[DFT-r2SCAN] ScMg3Al4B16 (space group P6/mmm, No. 191): cell volume V (Z = 1) = 214.6 Å³